DFT results

DFT (r2SCAN) predicts that Ti2RhPtAl2 intermetallic [P-6m2] has an electronic density of states N(EF) with SO coupling of 0.58 per eV per atom and an atomization energy per atom with SOC of 5.37 eV atom⁻¹.

DFT (r2SCAN) predicts that Pd3Au4Bi intermetallic [Immm] has an electronic density of states N(EF) with SO coupling of 0.46 per eV per atom.

r²SCAN+rVV10 predicts that CaPt4Bi12 intermetallic [Im-3] has an electronic density of states N(EF) with SO coupling of 0.51 per eV per atom.

DFT (r2SCAN) predicts that Rh4PdPt2 intermetallic [R-3m] has an electronic density of states N(EF) with SO coupling of 1.43 per eV per atom.

DFT (r2SCAN) gives Au5Zn4Sn intermetallic [P4/mmm] an electronic density of states N(EF) with SO coupling of 0.27 per eV per atom.

DFT (r2SCAN) gives Tb2Pt7In16 [Cmmm] an electronic density of states N(EF) with SO coupling of 0.39 per eV per atom.

DFT (r2SCAN) predicts that Sc2MgCSb [P4/mmm] has an electronic density of states N(EF) with SO coupling of 0.37 per eV per atom.

DFT (r2SCAN) gives ScHf5N6 [C2/m] an electronic density of states N(EF) with SO coupling of 0.27 per eV per atom and an atomization energy per atom with SOC of 7.20 eV atom⁻¹.

DFT (r2SCAN) predicts that MoIr2 intermetallic [Pnma] has an electronic density of states N(EF) with SO coupling of 0.37 per eV per atom.

DFT (r2SCAN) predicts that La2Ru4IrB4 [Fmmm] has an electronic density of states N(EF) with SO coupling of 0.60 per eV per atom and an atomization energy per atom with SOC of 6.33 eV atom⁻¹.

DFT (r2SCAN) gives CaAu2Al4 intermetallic [Pnma] an electronic density of states N(EF) with SO coupling of 0.28 per eV per atom.

DFT (r2SCAN) gives VFeIr6 intermetallic [P4/mmm] an electronic density of states N(EF) with SO coupling of 0.84 per eV per atom and an atomization energy per atom with SOC of 6.27 eV atom⁻¹.

r²SCAN+rVV10 gives the strontium manganese antimonide SrMnSb2 [P4/nmm] an electronic density of states N(EF) with SO coupling of 0.16 per eV per atom.

r²SCAN+U gives Sr2YbCu2O4Cl2 [I4/mmm] an electronic density of states N(EF) with SO coupling of 0.52 per eV per atom.

DFT (r2SCAN) predicts that EuHgPb [P63mc] has an electronic density of states N(EF) with SO coupling of 0.23 per eV per atom.

DFT (r2SCAN) predicts that MnCu3Au3 [P63/m] has an electronic density of states N(EF) with SO coupling of 0.32 per eV per atom.